{"compound": "EuGa4", "space_group": "I4/mmm", "method": "DFT (r2SCAN)", "total magnetic moment [μB/formula unit]": 6.88}
{"compound": "ReCl₄ (rhenium(IV) chloride)", "space_group": "P2/m", "method": "r2SCAN+rVV10", "total spin moment [μB per formula unit]": 0.00}
{"compound": "FeAg₆Al₂", "space_group": "I4/mmm", "method": "DFT (r2SCAN)", "net magnetic moment [μB per formula unit]": 0.00}
{"compound": "HgTeSe2", "space_group": "C2/m", "method": "r2SCAN+rVV10", "net moment [μB/formula unit]": 0.00}
{"compound": "BaZr4Ru2Bi2", "space_group": "P4/mmm", "method": "DFT (r2SCAN)", "magnetic moment [μB/formula unit]": 0.00}
{"compound": "MgGeTeO₆", "space_group": "P312", "method": "DFT-PBE", "magnetic moment per formula unit [μB]": 0.00}
{"compound": "Ba2NpN3", "space_group": "Cmme", "method": "DFT (r2SCAN)", "magnetic moment per formula unit [μB]": 0.00}
{"compound": "HfZrRuCo", "space_group": "F-43m", "method": "DFT (r2SCAN)", "remark": "another spin order may be lower", "magnetic moment [μB per formula unit]": 1.08}
{"compound": "SmHfSi", "space_group": "I4/mmm", "method": "DFT (r2SCAN)", "remark": "another spin order may be lower", "total spin moment [μB/formula unit]": 6.74}
{"compound": "Ti₄Rh₅Ni", "space_group": "P4/mmm", "method": "DFT (r2SCAN)", "remark": "another spin order may be lower", "magnetic moment [μB/formula unit]": 0.63}
{"compound": "ZnNi5Se8", "space_group": "F-43m", "method": "DFT (r2SCAN)", "M_tot [μB per formula unit]": 2.16}
{"compound": "InV4NiSe8", "space_group": "F-43m", "method": "vdW-DF2", "remark": "doubtful; another spin order may be lower", "total spin moment per formula unit [μB]": 6.95}
{"compound": "ZnHfRuO6", "space_group": "P-421m", "method": "r2SCAN+rVV10", "remark": "the magnetic order is undecided", "total spin moment [μB/formula unit]": 2.00}
{"compound": "CeAuIn", "space_group": "P-62m", "method": "DFT (r2SCAN)", "net moment per formula unit [μB]": 1.16}
{"compound": "LaRu₂P₂", "space_group": "I4/mmm", "method": "DFT-PBEsol", "total magnetic moment [μB/formula unit]": 0.00}
{"compound": "FrGeCl₃", "space_group": "R3m", "method": "r2SCAN+rVV10", "magnetic moment [μB/formula unit]": 0.00}